Simulation summary

- tetragonal barium tungsten sulfide (BaWS<sub>4</sub>) [I4<sub>1</sub>/a]: r²SCAN conventional cell volume (Z = 4) 692.6 Å³, volume per atom 28.86 Å³